Computed values

crystal, symmetry, functional, result
tetragonal Al2NP, P-4m2, LDA, volume of the conventional unit cell (Z = 2) 114.6 Å³
trigonal K2MgSc2S5, P3m1, r2SCAN+rVV10, volume of the conventional unit cell (Z = 1) 227.0 Å³
RbYSeTe, R3m, PBEsol, volume of the conventional unit cell (hexagonal axes) 392.1 Å³; number of formula units Z 3
CaLiSeF, P4/nmm, PBEsol, volume of the conventional unit cell (Z = 2) 133.2 Å³
rhombohedral Cs3BSe3, R-3c, r2SCAN, "volume of the conventional unit cell (hexagonal axes, Z = 12) 3515 Å³"
orthorhombic YScGa2, Amm2, r2SCAN, volume of the conventional unit cell 175.8 Å³; number of atoms in the cell 8; volume per atom 21.97 Å³
monoclinic Cs2Ce2MgSe6, C2/m, r2SCAN+rVV10, volume of the conventional unit cell 752.8 Å³; number of formula units Z 2
ZnCrRhO4, Imma, r2SCAN+U, volume of the conventional unit cell (28 atoms) 298.5 Å³
cubic Zr6Ni16Al7, Fm-3m, r2SCAN, volume of the conventional unit cell 1565 Å³; number of formula units Z 4
rhombohedral BaSrPtSi, R3m, PBEsol, "volume of the conventional unit cell (hexagonal axes, 12 atoms) 402.7 Å³"
delafossite CuInO2, R-3m, LDA+U, "volume of the conventional unit cell (hexagonal axes, 12 atoms) 159.1 Å³"
orthorhombic TiSiGe, Fdd2, r2SCAN, volume of the conventional unit cell (24 atoms) 357.5 Å³
rhombohedral TlSbTe2, R-3m, r2SCAN, "volume of the conventional unit cell (hexagonal axes, 12 atoms) 410.6 Å³"
SiI4, Pa-3, "PET-OMat (a learned potential that was trained on PBE), at its own relaxed structure and not DFT's", volume of the conventional unit cell (40 atoms) 2276 Å³; volume per atom 56.90 Å³
tetragonal Ti2CoCu, P4/mmm, EAM (force field), volume of the conventional unit cell 57.78 Å³; number of formula units Z 1; volume per atom 14.45 Å³
ZrFe5Si3, P4/mmm, r2SCAN, volume of the conventional unit cell 117.1 Å³; number of formula units Z 1
cubic Os2TaIn, Fm-3m, r2SCAN, volume of the conventional unit cell (16 atoms) 258.7 Å³
trigonal Ga2B2NP3, P3m1, r2SCAN, volume of the conventional unit cell (Z = 1) 114.0 Å³
tetragonal Cu2MgSiTe4, I-4, r2SCAN+rVV10, volume of the conventional unit cell (Z = 2) 438.7 Å³
ThSi2-type BaGe2, I41/amd, LAK, volume of the conventional unit cell 354.6 Å³; number of atoms in the cell 12
ReB2, P63/mmc, MS-PBEl, volume of the conventional unit cell (12 atoms) 106.9 Å³
rhombohedral Mg4PdAu2, R-3m, r2SCAN, volume of the conventional unit cell (hexagonal axes) 390.2 Å³; number of atoms in the cell 21
tetragonal Zn4MnSe5, I-4, r2SCAN+rVV10, volume of the conventional unit cell 458.4 Å³; number of atoms in the cell 20; volume per atom 22.92 Å³
tetragonal NbSn2, I4/mmm, PET-OMAD-S (machine-learned potential), volume of the conventional unit cell 121.7 Å³; number of formula units Z 2; volume per atom 20.29 Å³